{"compound": "Sr3Ca4 intermetallic", "space_group": "I4/mmm, No. 139", "system": "(1 0 1) facet, 9.0 Å film", "method": "DFT-HSE06", "calculated band gap [eV]": 0.00}
{"compound": "ZrS2I2", "space_group": "P-1, No. 2", "method": "HSE06+D3", "calculated band gap [eV]": 2.13}
{"compound": "InGa4PAs4", "space_group": "R3m, No. 160", "system": "+1.5% biaxial strain in the (0001) plane", "method": "DD-RSH-CAM", "calculated smallest direct gap [eV]": 0.794}
{"compound": "amorphous C78B9Si8N5 at 3.133 g/cm³", "method": "r2SCAN+rVV10", "remark": "a learned potential made the glass; the glass is under strong stress; this method failed its lab check; its conductivities tend to be low", "Allen-Feldman thermal conductivity at 300 K [W/(m K)]": 1.83, "thermal diffusivity at 300 K [mm²/s]": 0.839}
{"compound": "YRhSn intermetallic", "space_group": "Pnma, No. 62", "method": "DFT-r2SCAN", "absorption of a small sphere in water (400 to 700 nm) [μm²/μm³]": 17, "absorption of a small sphere in water (700 to 1350 nm) [μm²/μm³]": 8.5}
{"compound": "Sr2FeAsO6", "space_group": "Fm-3m", "method": "DFT-HSE06", "calculated least direct gap [eV]": 3.28}
{"compound": "olivine-type Mg2SiS4", "space_group": "Pnma", "system": "Si vacancy", "method": "r2SCAN with HSE06 band edges", "remark": "further charges may be stable", "unpaired electrons (charge +2)": 0.00, "unpaired electrons (charge +1)": 1, "unpaired electrons (charge 0)": 0.00, "unpaired electrons (charge -3)": 1, "unpaired electrons (charge -4)": 0.00}
{"compound": "HfZrMn4 intermetallic", "space_group": "F-43m, No. 216", "system": "-0.5% uniaxial strain along [110]", "method": "PET-OMat-S (machine-learned potential)", "remark": "without LO-TO splitting", "highest zone-center phonon frequency [cm⁻¹]": 311}